Compound, Symmetry, Method, Result
MoS, C2/m, r2SCAN+rVV10, cell volume (152 atoms) 2596 Å³
Sc3Ru2Cd, P4/mmm, HSE06 hybrid DFT, cell volume 110.2 Å³; number of formula units Z 1; volume per atom 18.37 Å³
Ca2MgPt7P3, I-4m2, r2SCAN meta-GGA, cell volume 436.8 Å³; number of atoms in the cell 26
InHfF5, Cmcm, HSEsol, cell volume 530.3 Å³; number of formula units Z 4; volume per atom 18.94 Å³
cuprite (Cu2O), -, DFT-LDA, cell volume 72.72 Å³; number of atoms in the cell 6; volume per atom 12.12 Å³
PbLaAgSeTe2, Cmcm, DFT-LDA, cell volume 677.6 Å³; number of formula units Z 4
zircon-type YAsO4, I41/amd, vdW-DF3-opt2, cell volume (Z = 4) 315.6 Å³
LaZnAl, Imm2, HSE06 hybrid DFT, cell volume 279.6 Å³; number of formula units Z 4
orthorhombic MnAl6, -, r2SCAN+rVV10, cell volume (Z = 4) 416.8 Å³; volume per atom 14.89 Å³
CdTe, I4/mmm, rVV10, cell volume (8 atoms) 257.0 Å³
Pd3B2, Imma, DFT (PBEsol), cell volume (20 atoms) 240.7 Å³
CuHg2GaTe3S, Cm, r2SCAN+SOC, cell volume (16 atoms) 457.3 Å³
AuInSn, P3m1, PET-OMAD-S (machine-learned potential), cell volume 69.89 Å³; number of formula units Z 1
V2Ru2CoPt3, Fmmm, DFT (PBEsol), cell volume 427.0 Å³; number of formula units Z 4
MgPt4CuAl2, R-3m, r2SCAN meta-GGA, "cell volume (hexagonal axes, 24 atoms) 342.2 Å³; volume per atom 14.26 Å³"
Th4N4BrCl3, I4mm, vdW-DF-cx, cell volume 464.7 Å³; number of formula units Z 2
BiPdO2Cl, P4mm, r2SCAN+rVV10, cell volume 95.10 Å³; number of formula units Z 1; volume per atom 19.02 Å³
Ir3GaC, Pm-3m, AM05, cell volume (Z = 1) 66.22 Å³
Cd5SeS4, I-4m2, r2SCAN+rVV10, cell volume 513.4 Å³; number of atoms in the cell 20
LiH3N3C3S3Cl, R3m, DFT-LDA, cell volume (hexagonal axes) 625.1 Å³; number of atoms in the cell 42
CoCuAl2, Cmme, r2SCAN meta-GGA, cell volume 194.2 Å³; number of formula units Z 4
C26H26O2N10S14, P-1, HSE06+D3, cell volume 953.9 Å³; number of atoms in the cell 78
CaMg2La, Fm-3m, SevenNet-0 (machine-learned potential), cell volume (16 atoms) 496.7 Å³; volume per atom 31.04 Å³
α-MoSi2, -, MACE-MPA-0 (machine-learned potential), cell volume (Z = 2) 81.42 Å³
KSnIO6, P312, r2SCAN meta-GGA, cell volume 144.4 Å³; number of formula units Z 1
Li2GeWO6, R3, r2SCAN meta-GGA, cell volume (hexagonal axes) 307.5 Å³; number of atoms in the cell 30
CaAg, Cmcm, DFT (PBE), cell volume (Z = 4) 219.3 Å³; volume per atom 27.41 Å³
TiReS4, P-3m1, r2SCAN+D3(BJ), cell volume (12 atoms) 222.2 Å³
ZrSnSiGeO8, I-4m2, DFT (PBEsol), cell volume (24 atoms) 271.0 Å³
filled skutterudite CaFe4Sb12, -, DFT (PBE), cell volume 777.6 Å³; number of atoms in the cell 34
orthorhombic MgSiN2, Pna21, r2SCAN meta-GGA, cell volume (16 atoms) 169.6 Å³
LaBi2Te, Cmcm, rev-vdW-DF2, cell volume 535.2 Å³; number of atoms in the cell 16